Computed values

Formula; Space group; Case; experiment; Theory; Remark; Result
amorphous B45Si39H16 at 1.946 g/cm³; -; -; -; r2SCAN+rVV10; a learned potential made the glass; "Young's modulus E 96.064 GPa; average coordination number Z 5.012; average bond distance 2.013 Å; formation energy E_f 0.197 eV per atom; hydrostatic stress (compression positive) -1.904 GPa"
RhAsS; #31; -; RhAsS (phase not stated): band gap 1.2 eV; hybrid DFT (HSE06); -; "calculated minimum vertical gap between the valence and conduction bands 1.79 eV; calculated E_g (with SOC) 0.77 eV"
RuO2(101) (P42/mnm) grown on BaSiO3(001) (P212121); -; -; -; r2SCAN+rVV10; this method failed a lab check: work of separation; work per unit area to separate the interface into two free surfaces 1.06 J/m^2
Fe9ZnCd2; #65; -; -; rev-vdW-DF2; doubtful: it includes the strain energy of another functional's geometry; ΔH_f 0.23 eV per atom
YPSe3S; P-1; (011) surface, ending in Se (out of YSe) over Se, P, Y (out of YSe) and S; -; r2SCAN+rVV10; -; azimuthally averaged tensile surface stress 0.0 N/m
NaCoMnSe3; P21/m; -; -; r2SCAN shifted to the HSE06 gap; -; "zero-frequency electronic refractive index 3.11; high-frequency dielectric constant 9.67; index of refraction at 589 nm 2.85; long-wavelength Δn 0.824; optical birefringence at 589 nm 0.523; direct absorption onset at α = 1 μm⁻¹ 1.09 eV"
In3GaP3As; #6; -; -; hybrid DFT (HSE06); -; calculated smallest valence-to-conduction band gap at the same k-point 1.194 eV
CoN2Se2; #12; -; -; r2SCAN+rVV10; elastically unstable; "elastic stiffness C11 75.6 GPa; elastic stiffness C12 28.3 GPa; elastic stiffness C13 6.8 GPa; elastic stiffness C22 75.4 GPa; elastic stiffness C23 6.0 GPa; elastic stiffness C33 17.1 GPa"
Al2SiN3; #58; -; -; DFT (r2SCAN); -; ΔH_f -1.30 eV per atom
NpTiI6; #162; -; -; r2SCAN+U+rVV10; -; "mass density 5.22 g/cm³; ΔE_f with SOC -1.085 eV per atom"
rock-salt YN; Fm-3m; +3% uniaxial strain along [001], other dimensions held; -; PET-OMAD-S (machine-learned potential); -; lowest ω_opt(Γ) (< 0 if imaginary) 117.9 cm^-1
Sr2IrAuIn4; Amm2; (010) surface, 9.0 Å film; -; DFT (LDA); -; mean density of states in a window of roughly ±0.2 eV centred on E_F 0.579 states/eV per atom
HfZrB; P2/m; -0.8% biaxial strain in the (001) plane; -; DFT (r2SCAN); -; "cell length a 5.473 Å; lattice parameter b 3.155 Å; unit-cell edge length c 11.52 Å; mass density 9.483 g/cm³; avg. NN distance r_NN 2.472 Å; minimum first-shell coordination distance d_min of Zr 2.516 Å"
Ca2AgSi3; Fmmm; electrons; -; HSE06 with spin–orbit coupling; -; "900 K Seebeck coefficient when doped to 1e+18 carriers per cubic centimeter -10 μV K⁻¹; 900 K Seebeck coefficient when doped to 1e+19 carriers per cubic centimeter -10 μV K⁻¹; 900 K Seebeck coefficient when doped to 1e+20 carriers per cubic centimeter -11 μV K⁻¹; 900 K Seebeck coefficient when doped to 1e+21 carriers per cubic centimeter -20 μV K⁻¹"
YAlO3 (yttrium orthoaluminate); #62; -; -; hybrid DFT (HSE06); -; "C33 389 GPa; C44 146 GPa; C66 171 GPa"
SrRh4Si4; #137; -; -; DFT (r2SCAN); -; Fermi-level density of states 0.43 per eV per atom
Cs3Sc3PaSe8; #166; -; -; r2SCAN+rVV10; -; "unsigned quadrupole coupling constant (QCC) of Sc 1.80 MHz; highest pure quadrupole resonance frequency of scandium 0.378 MHz"
NiSeS; #156; -; -; r2SCAN+rVV10; -; "Ni-site V_zz 0.93 ×10²¹ V/m²; η of the EFG at Ni 0.00; unsigned quadrupole coupling constant (QCC) of Ni 3.65 MHz; highest pure quadrupole resonance frequency of nickel 1.82 MHz; Se-site V_zz 4.48 ×10²¹ V/m²; η of the EFG at Se 0.00"
AgZrCl6; #12; -; -; hybrid DFT (HSE06); -; calculated minimum vertical gap between the valence and conduction bands 1.65 eV
1T-hafnium disulfide; #164; (0001) plane strained biaxially by +1%; -; DFT (LDA); -; lowest ω_opt(Γ) (< 0 if imaginary) 153.5 cm^-1
TaC(100) (Fm-3m) deposited on Cs2O(0001) (R-3m); -; -; -; r2SCAN+rVV10 with HSE06 band edges; this method failed a lab check: a barrier's change between two metals on one substrate; "electron Schottky barrier 1.73 eV; hole Schottky barrier 0.54 eV"
Fe2CoZnN; #123; -; -; DFT (r2SCAN); -; "Fe-site V_zz -8.44 ×10²¹ V/m²; η of the EFG at Fe 0.13; Co-site V_zz -5.59 ×10²¹ V/m²; η of the EFG at Co 0.00; unsigned quadrupole coupling constant (QCC) of Co 56.8 MHz; highest pure quadrupole resonance frequency of cobalt 12.2 MHz"
amorphous B0.34Al0.25P0.25Si0.16O1.83; -; -; -; r2SCAN+rVV10; a learned potential made the glass; "ρ 2.258 g/cm³; Young's modulus E 48.862 GPa; average coordination number of the cations 3.717; average bond distance 1.563 Å; formation energy E_f -2.701 eV per atom"
YbTc2O8; #164; -; -; r2SCAN+rVV10; -; magnetization M 0.00 μ_B/atom